crystal  space group  theory  result
ilmenite-type lithium niobate  -  PET-OMAD-S (machine-learned potential)  volume of the conventional unit cell (hexagonal axes, 30 atoms) 330.9 Å³
zinc-blende ZnO  -  DFT-LDA  unit cell volume (8 atoms) 91.86 Å³; volume per atom 11.48 Å³
sodium cobalt oxide (NaCo3O6)  No. 12  DFT (r2SCAN)  volume of the unit cell 224.6 Å³; number of atoms in the cell 20; volume per atom 11.23 Å³
strontium orthostannate (Sr2SnO4)  No. 64  SevenNet-l3i5 (machine-learned potential)  unit cell volume 431.5 Å³; number of formula units Z 4
In2Ga2SSe3  No. 156  PBE+D3(BJ)  volume of the unit cell 209.6 Å³; number of formula units Z 1
B5N4P  No. 82  PET-OMat-S (machine-learned potential)  unit-cell volume (Z = 2) 140.4 Å³
molybdenum rhenium silicide (MoReSi)  No. 189  DFT (PBEsol)  conventional cell volume 125.5 Å³; number of formula units Z 3; volume per atom 13.95 Å³
intermetallic RuIr  No. 123  MACE-MPA-0 (machine-learned potential)  cell volume (2 atoms) 28.40 Å³
thulium copper germanide (TmCu2Ge2)  No. 139  DFT (r2SCAN)  volume of the unit cell 162.9 Å³; number of formula units Z 2; volume per atom 16.29 Å³
CaOCl  C2/m  DFT-LDA  cell volume V 214.8 Å³; number of formula units Z 4
zinc orthostannate (Zn2SnO4)  No. 148  hybrid DFT (HSE06)  volume of the conventional unit cell (hexagonal axes, Z = 18) 1646 Å³
titanium vanadium carbide (Ti2V2C3)  No. 15  DFT (r2SCAN)  volume of the conventional unit cell 302.1 Å³; number of atoms in the cell 28
hafnium beryllium boride (HfBeB)  No. 194  r2SCAN+rVV10  volume of the unit cell (6 atoms) 67.02 Å³; volume per atom 11.17 Å³
K3RbHgP2  R3m  DFT (r2SCAN)  unit cell volume (hexagonal axes, 21 atoms) 776.9 Å³
intermetallic Cu2AuZn3  No. 123  DFT (PBEsol)  unit-cell volume (6 atoms) 80.00 Å³; volume per atom 13.33 Å³
SnGe2C  No. 160  HSE03  cell volume (hexagonal axes) 232.1 Å³; number of formula units Z 3